crystal & symmetry & case & functional & remark & result \\
\hline
Be2Zn3Se3Te2 & R3m & at 1 GPa & SOGGA & - & reciprocal of the direction-averaged inverse hole effective mass 0.290 m_0 \\
CH4N2O & P21212 & - & vdW-DF3-opt2 & - & reciprocal of the direction-averaged inverse hole effective mass 2.871 m_0 \\
Pb$_{3}$Se$_{2}$I$_{2}$ & C2/m & - & r²SCAN & - & reciprocal of the direction-averaged inverse hole effective mass 0.458 m_0 \\
Cs$_{2}$AsP$_{2}$ & C2/m & - & PBEsol+D3(BJ) & - & reciprocal of the direction-averaged inverse hole effective mass 0.579 m_0 \\
Ba3MgO4 & P63/mmc & - & PBEsol+D3 & - & reciprocal of the direction-averaged inverse hole effective mass 0.765 m_0 \\
elpasolite Cs2NaYBr6 & Fm-3m & +1.6% biaxial strain in the (001) plane, other dimensions held & BLYP & doubtful & reciprocal of the direction-averaged inverse hole effective mass 1.642 m_0 \\
calcium orthovanadate & C2 & - & r²SCAN & - & reciprocal of the direction-averaged inverse hole effective mass 2.322 m_0 \\
C7H6N2 & P21 & at 2 GPa & SCAN+rVV10 & - & reciprocal of the direction-averaged inverse hole effective mass 4.914 m_0 \\
SiGeS4 & C2 & - & GGA-PBEsol & doubtful: two programs disagree under PBEsol & reciprocal of the direction-averaged inverse hole effective mass 1.119 m_0 \\
SiSbTe₃ & #148 & - & PBEsol+D3(BJ) & - & reciprocal of the direction-averaged inverse hole effective mass 0.263 m_0 \\
strontium pyrophosphate & C2/m & - & TASK & doubtful & reciprocal of the direction-averaged inverse hole effective mass 3.060 m_0 \\
BaHfSb$_{2}$O$_{8}$ & C2/m & +1.5% biaxial strain in the (001) plane & GGA-PBEsol & doubtful & reciprocal of the direction-averaged inverse hole effective mass 3.517 m_0 \\
Hg$_{2}$Zn$_{4}$S$_{3}$Se$_{3}$ & P3m1 & - & GGA-PBEsol & - & reciprocal of the direction-averaged inverse hole effective mass 0.183 m_0; shear modulus (VRH average) 23.80 GPa; E$_{Hill}$ 63.61 GPa; elastic stiffness c11 95.34 GPa; elastic stiffness c12 50.71 GPa \\
Ba2Al2O5 & P4/mmm & - & WC & doubtful & reciprocal of the direction-averaged inverse hole effective mass 0.950 m_0 \\
AgZnInTe$_{2}$Se & P1 & - & r2SCAN+D4+SOC & - & reciprocal of the direction-averaged inverse hole effective mass 0.146 m_0 \\
MgCd$_{4}$S$_{2}$Se$_{3}$ & R3m & - & r²SCAN & - & reciprocal of the direction-averaged inverse hole effective mass 0.345 m_0 \\
CdAlAsS & R3m & - & GGA-PBEsol & - & reciprocal of the direction-averaged inverse hole effective mass 0.241 m_0; shear modulus (VRH average) 27.94 GPa; E$_{Hill}$ 73.54 GPa; elastic stiffness c11 108.5 GPa; elastic stiffness c12 45.93 GPa \\
SrCaMgAsSb & Cmc2$_{1}$ & - & MS1 & - & reciprocal of the direction-averaged inverse hole effective mass 0.680 m_0 \\
MgPb$_{2}$ZnTe$_{4}$ & Pmm2 & - & GGA-PBEsol & doubtful & reciprocal of the direction-averaged inverse hole effective mass 0.392 m_0 \\
NaMoAl$_{2}$F$_{6}$ & Fm$\bar{3}$m & - & r2SCAN+rVV10 & doubtful & reciprocal of the direction-averaged inverse hole effective mass 7.064 m_0 \\
Cs$_{3}$K$_{2}$AuAs$_{2}$ & R$\bar{3}$m & - & GGA-PBEsol & doubtful & reciprocal of the direction-averaged inverse hole effective mass 1.050 m_0 \\
β-oxygen & R$\bar{3}$m & - & DFT-LDA & - & reciprocal of the direction-averaged inverse hole effective mass 2.956 m_0; largest on-site spin moment 0.804 μB \\
Ba2SiTe4 & Ama2 & - & TASK & doubtful & reciprocal of the direction-averaged inverse hole effective mass 1.313 m_0 \\
Mg$_{3}$Te$_{2}$Se & Immm & - & PBEsol+D3(BJ) & - & reciprocal of the direction-averaged inverse hole effective mass 0.469 m_0; shear modulus (VRH average) 40.21 GPa; E$_{Hill}$ 98.33 GPa; polycrystalline Poisson's ratio ν (Hill average) 0.223; longitudinal sound speed in the polycrystalline material 4.781 km/s \\